DFT results

| formula | space group | system | functional | result |
|---|---|---|---|---|
| CaMgPtGa | C2/m | - | r²SCAN | permittivity at 633 nm (ε1) -7.9; permittivity at 633 nm (ε2) 12 |
| NaSr₅Zn₆O₁₂ | Pmn2₁, no. 31 | - | r²SCAN | density 5.33 g/cm³; energy above competing phases 27 meV/atom; cohesive energy 4.33 eV/atom; states at Fermi level 0.25 per eV per atom |
| CdPb₃S₃Se | Pmmm, no. 47 | - | TASK | theoretical smallest direct gap 1.268 eV |
| C₈H₁₆N₂O₂ | P2₁/c, no. 14 | - | r2SCAN+rVV10 | electron density of states mass 8.5 m_e; effective density of conduction states at 300 K 6.2e+20 per cm³; distance to the next conduction band 0.00 eV; hole mass 7.2 m_e; hole density of states mass 13 m_e; effective density of valence states at 300 K 1.2e+21 per cm³ |
| Rb₃Na₂GaF₉ | P3̄m1, no. 164 | - | r²SCAN | mean Bader basin volume (Rb) 23.9 Å³; mean Bader basin volume (Na) 7.5 Å³; mean Bader basin volume (Ga) 6.4 Å³; mean Bader basin volume (F) 15.1 Å³ |
| BaSrY₄O₈ | F4̄3m, no. 216 | - | SevenNet-l3i5 (machine-learned potential) | energy of formation -3.28 eV per atom |
| Mg4CdGeS4Te2 | Cm | - | PET-MAD-S 1.6 (machine-learned potential) | bulk modulus 56 GPa |
| CuVO(SeO₃)₂ | P2₁/c, no. 14 | - | r2SCAN+rVV10 | mean Bader charge (Cu) 1.26 e; mean Bader charge (V) 2.14 e; mean Bader charge (Se) 2.10 e; mean Bader charge (O) -1.09 e |
| Y₄Ga₂O₉ | Pbcn, no. 60 | - | r²SCAN | energy above hull 71 meV/atom; cohesive energy 6.42 eV/atom; density 5.60 g/cm³ |
| MgCd3Hf4Bi4 | Amm2 | - | r²SCAN | lattice constant a 6.320 Å; lattice constant b 6.321 Å; lattice constant c 14.82 Å; density 10.72 g/cm³; mean distance to the nearest neighbour 3.061 Å |
| C14H14FeO7 | P21 | - | r2SCAN+rVV10 | electron density of states mass 16 m_e; effective density of conduction states at 300 K 1.6e+21 per cm³; distance to the next conduction band 0.00 eV; hole density of states mass 24 m_e; effective density of valence states at 300 K 3e+21 per cm³; distance to the next valence band 0.00 eV |
| Ca2Zn3Sn | Fmmm | - | r²SCAN | nearest neighbours (Zn–Zn) 2.54 Å; nearest neighbours (Zn–Sn) 2.71 Å; nearest neighbours (Ca–Zn) 3.14 Å; nearest neighbours (Ca–Sn) 3.23 Å |
| Mg₂AgGaSe₄ | I4̄2m, no. 121 | +2.25% shear strain between [100] and [001] | HISS | theoretical band gap 2.90 eV |
| CoAuSe2 | R-3m | - | HSE06 + spin-orbit coupling | undoped Seebeck coefficient (a, 300 K) 81 μV/K; undoped Seebeck coefficient (a, 600 K) 1 μV/K; undoped Seebeck coefficient (a, 900 K) -26 μV/K; undoped Seebeck coefficient (c, 300 K) -274 μV/K; undoped Seebeck coefficient (c, 600 K) -213 μV/K; undoped Seebeck coefficient (c, 900 K) -194 μV/K |
| Mg₂SeTe | R3m, no. 160 | -3.6% biaxial strain in the (0001) plane | r²SCAN | energy relative to the unstrained cell 20.15 meV/atom; mean in-plane stress, positive in tension -3.104 GPa |
| TlBa₃I₂ | Immm, no. 71 | - | r2SCAN+rVV10 | states at the Fermi level per eV per atom of its element (Tl 6s) 0.012; states at the Fermi level per eV per atom of its element (Tl 6p) 1.19; states at the Fermi level per eV per atom of its element (Ba 5d) 0.60; states at the Fermi level per eV per atom of its element (I 5p) 0.022 |